First-principles data

According to r2SCAN+rVV10 with HSE06 band edges, Al on Mg's site in CaMg2Bi2 [P-3m1] (in the growth that favours it most) has a formation energy with Fermi level at valence band top (charge +1) of 0.06 eV, a formation energy with Fermi level at valence band top (charge 0) of 0.97 eV and a formation energy with Fermi level at valence band top (charge -1) of 1.91 eV.

At the r2SCAN with HSE06 band edges level, a magnesium substitutional on copper (Mg<sub>Cu</sub>) in CuAlTeS [Cc] (in the growth limit that most favours this defect) (remark: further charges may be stable) shows a formation energy with Fermi level at valence band top (charge +1) of -0.17 eV, a formation energy with Fermi level at valence band top (charge 0) of 2.01 eV and a formation energy with Fermi level at valence band top (charge -1) of 4.04 eV.

At the r2SCAN with HSE06 band edges level, a phosphorus substitutional on sulfur (P<sub>S</sub>) in CuNbS<sub>3</sub> [Pnma] (growth environment most conducive to this defect, lattice site 4c (0.28, 0.25, 0.4)) shows a formation energy with Fermi level at valence band top (charge 0) of 2.56 eV and a formation energy with Fermi level at valence band top (charge -1) of 2.60 eV.

According to r2SCAN with HSE06 band edges, the fluorine vacancy (V<sub>F</sub>) in CaIn<sub>2</sub>F<sub>8</sub> [C2/m] (4i site at (0.19, 0, 0.81), under the growth conditions most favorable for the defect) has a formation energy with Fermi level at valence band top (charge +1) of -4.25 eV, a formation energy with Fermi level at valence band top (charge 0) of 1.45 eV and a formation energy with Fermi level at valence band top (charge -1) of 7.25 eV.

According to r2SCAN with HSE06 band edges, N on O's site in LuYO2(O2) [Cm] (site 2a at 0.59 0 0.78, in equilibrium with the phases into which the crystal would decompose) (remark: further charges may be stable) has a formation energy with Fermi level at valence band top (charge +2) of 1.77 eV, a formation energy with Fermi level at valence band top (charge +1) of 2.32 eV, a formation energy with Fermi level at valence band top (charge 0) of 4.45 eV and a formation energy with Fermi level at valence band top (charge -1) of 7.10 eV.

At the r2SCAN with HSE06 band edges level, V on Mg's site in SrMgGe [Pnma] (in the growth that favours it most) shows a formation energy with Fermi level at valence band top (charge +2) of 1.54 eV, a formation energy with Fermi level at valence band top (charge +1) of 1.04 eV, a formation energy with Fermi level at valence band top (charge 0) of 1.04 eV, a formation energy with Fermi level at valence band top (charge -1) of 1.42 eV and a formation energy with Fermi level at valence band top (charge -2) of 2.07 eV.

At the r2SCAN+rVV10 with HSE06 band edges level, a vanadium substitutional on tungsten in 3R-tungsten disulfide (in the growth limit that most favours this defect) shows a formation energy with Fermi level at valence band top (charge 0) of 0.20 eV and a formation energy with Fermi level at valence band top (charge -1) of 0.29 eV.

At the r2SCAN with HSE06 band edges level, a nitrogen substitutional on selenium (N<sub>Se</sub>) in iron diselenide [Pa-3] (in the growth limit that most favours this defect) shows a formation energy with Fermi level at valence band top (charge +2) of 1.35 eV, a formation energy with Fermi level at valence band top (charge 0) of 4.16 eV and a formation energy with Fermi level at valence band top (charge -1) of 5.73 eV.

According to r2SCAN+rVV10 with HSE06 band edges, an indium substitutional on cadmium (In<sub>Cd</sub>) in Ag<sub>2</sub>CdGeTe<sub>2</sub>Se<sub>2</sub> [C2] (in the growth limit that most favours this defect) has a formation energy with Fermi level at valence band top (charge +1) of -0.10 eV and a formation energy with Fermi level at valence band top (charge 0) of 0.69 eV.

At the r2SCAN+rVV10 with HSE06 band edges level, a chlorine substitutional on oxygen (Cl<sub>O</sub>) in O1-nickel dioxide [P-3m1] (in equilibrium with the host's decomposition products) shows a formation energy with Fermi level at valence band top (charge +1) of 0.83 eV, a formation energy with Fermi level at valence band top (charge 0) of 2.50 eV and a formation energy with Fermi level at valence band top (charge -1) of 4.60 eV.

According to r2SCAN+rVV10 with HSE06 band edges, Mg on La's site in La4N2Se3 [C2/c] (site 8f at 0.16 0.42 0.57, in the growth that favours it most) has a formation energy with Fermi level at valence band top (charge +3) of -0.44 eV, a formation energy with Fermi level at valence band top (charge +2) of 0.17 eV and a formation energy with Fermi level at valence band top (charge -1) of 2.70 eV.

At the r2SCAN with HSE06 band edges level, a zinc substitutional on magnesium (Zn<sub>Mg</sub>) in K<sub>2</sub>MgH<sub>4</sub> [I4/mmm] (in equilibrium with the host's decomposition products) shows a formation energy with Fermi level at valence band top (charge +2) of -1.57 eV, a formation energy with Fermi level at valence band top (charge 0) of 1.47 eV, a formation energy with Fermi level at valence band top (charge -1) of 6.09 eV and a formation energy with Fermi level at valence band top (charge -2) of 10.70 eV.

According to r2SCAN with HSE06 band edges, a fluorine substitutional on oxygen (F<sub>O</sub>) in Y<sub>4</sub>Ti<sub>3</sub>GeO<sub>14</sub> [R-3m] (18h position, fractional coordinates 0.14, 0.86, 0.69, optimal growth conditions for forming this defect) (remark: further charges may be stable) has a formation energy with Fermi level at valence band top (charge +1) of -2.73 eV and a formation energy with Fermi level at valence band top (charge 0) of 1.04 eV.

At the r2SCAN with HSE06 band edges level, a magnesium substitutional on scandium (Mg<sub>Sc</sub>) in YSc<sub>3</sub>O<sub>6</sub> [Ia-3] (in the growth limit that most favours this defect) shows a formation energy with Fermi level at valence band top (charge +1) of 0.96 eV, a formation energy with Fermi level at valence band top (charge 0) of 1.68 eV and a formation energy with Fermi level at valence band top (charge -1) of 2.75 eV.

According to r2SCAN with HSE06 band edges, a magnesium substitutional on indium (Mg<sub>In</sub>) in LaInS<sub>3</sub> [Pnma] (in the growth limit that most favours this defect) (remark: further charges may be stable) has a formation energy with Fermi level at valence band top (charge -1) of 1.22 eV.

At the r2SCAN with HSE06 band edges level, phosphorus on the gallium site (P<sub>Ga</sub>) in Ga<sub>4</sub>As<sub>3</sub>P [P-43m] (in the growth limit that most favours this defect) shows a formation energy with Fermi level at valence band top (charge +2) of 0.60 eV, a formation energy with Fermi level at valence band top (charge +1) of 1.29 eV, a formation energy with Fermi level at valence band top (charge 0) of 2.25 eV, a formation energy with Fermi level at valence band top (charge -1) of 3.85 eV, a formation energy with Fermi level at valence band top (charge -2) of 5.75 eV and a formation energy with Fermi level at valence band top (charge -3) of 7.60 eV.

At the r2SCAN with HSE06 band edges level, a lithium substitutional on zinc (Li<sub>Zn</sub>) in ordered chalcopyrite zinc tin phosphide (in the growth limit that most favours this defect) shows a formation energy with Fermi level at valence band top (charge 0) of 1.23 eV and a formation energy with Fermi level at valence band top (charge -1) of 1.27 eV.

At the r2SCAN with HSE06 band edges level, the oxygen vacancy (V<sub>O</sub>) in tetrabasic lead sulfate [P2<sub>1</sub>/c] (lattice site 4e (0.14, 0.67, 0.21), growth environment where the defect forms most readily) (remark: further charges may be stable) shows a formation energy with Fermi level at valence band top (charge +2) of -2.70 eV, a formation energy with Fermi level at valence band top (charge +1) of -0.51 eV and a formation energy with Fermi level at valence band top (charge 0) of 1.59 eV.

At the r2SCAN with HSE06 band edges level, interstitial Ti in Ca2TiO4 [Pnma] (in the growth that favours it most) (remark: further charges may be stable) shows a formation energy with Fermi level at valence band top (charge +4) of -10.69 eV, a formation energy with Fermi level at valence band top (charge +3) of -8.34 eV, a formation energy with Fermi level at valence band top (charge +2) of -5.04 eV, a formation energy with Fermi level at valence band top (charge +1) of -1.08 eV and a formation energy with Fermi level at valence band top (charge 0) of 3.97 eV.

According to r2SCAN with HSE06 band edges, As on P's site in beta-CdP2 [P43212] (site 8b at 0.19 0.71 0.43, in the growth that favours it most) has a formation energy with Fermi level at valence band top (charge 0) of 0.12 eV.

According to r2SCAN with HSE06 band edges, interstitial H in witherite (BaCO3) [Pnma] (in the growth that favours it most) has a formation energy with Fermi level at valence band top (charge +1) of -1.15 eV and a formation energy with Fermi level at valence band top (charge -1) of 5.79 eV.

At the r2SCAN with HSE06 band edges level, Na on B's site in Al7BN8 [Cm] (in the growth that favours it most) (remark: further charges may be stable) shows a formation energy with Fermi level at valence band top (charge 0) of 1.91 eV, a formation energy with Fermi level at valence band top (charge -1) of 3.28 eV and a formation energy with Fermi level at valence band top (charge -2) of 5.00 eV.

According to r2SCAN+rVV10 with HSE06 band edges, aluminum on the magnesium site (Al<sub>Mg</sub>) in AgMg<sub>2</sub>AlSe<sub>4</sub> [I-42m] (in the growth limit that most favours this defect) has a formation energy with Fermi level at valence band top (charge +1) of -1.09 eV, a formation energy with Fermi level at valence band top (charge 0) of 1.77 eV and a formation energy with Fermi level at valence band top (charge -1) of 4.66 eV.

According to r2SCAN with HSE06 band edges, an interstitial lithium atom (Li<sub>i</sub>) in scheelite-type calcium selenate (in equilibrium with the host's decomposition products) (remark: further charges may be stable) has a formation energy with Fermi level at valence band top (charge +1) of -1.97 eV and a formation energy with Fermi level at valence band top (charge 0) of 2.32 eV.